Calculated properties

Task: estimate the r²SCAN+rVV10 result for Ba2TaRhSe6 [P-3m1].
Answer: ρ_calc 6.64 g/cm^3, energy relative to competing phases 18 meV per atom and E_coh 4.90 eV atom⁻¹

Task: estimate the r2SCAN result for intermetallic TbTh2Al6 [Cmmm].
Answer: ρ_calc 6.28 g/cm^3 and density of states at the Fermi energy 0.331 per eV per atom

Q: What does r²SCAN+rVV10 give for CsAlBr4 (cesium aluminum bromide) [I41/a]?
A: The ρ_calc is 3.51 g/cm^3, the energy relative to competing phases is 36 meV per atom and the E_coh is 3.34 eV atom⁻¹.

Task: estimate the r²SCAN+rVV10 result for BrCl2CsPb [P4/mmm].
Answer: ρ_calc 4.37 g/cm^3, energy relative to competing phases 33 meV per atom and E_coh 3.29 eV atom⁻¹

Q: What does PBE give for B2BaC2Ni2 [I4/mmm]?
A: The ρ_calc is 5.62 g/cm^3, the energy relative to competing phases is 148 meV per atom, the E_coh is 5.76 eV atom⁻¹ and the density of states at the Fermi energy is 0.30 per eV per atom.

Q: What does r2SCAN give for intermetallic YTl2 [I41/amd]?
A: The ρ_calc is 10.29 g/cm^3, the energy relative to competing phases is 11 meV per atom, the E_coh is 3.13 eV atom⁻¹ and the density of states at the Fermi energy is 0.58 per eV per atom.

Task: estimate the r2SCAN result for ZnZrF6 (zinc zirconium fluoride) [Fm-3m].
Answer: ρ_calc 3.44 g/cm^3, energy relative to competing phases 19 meV per atom and E_coh 5.04 eV atom⁻¹

Task: estimate the r²SCAN+rVV10 result for Li3Mg2Co3O8 [R-3m].
Answer: ρ_calc 4.73 g/cm^3, energy relative to competing phases 8 meV per atom and E_coh 4.99 eV atom⁻¹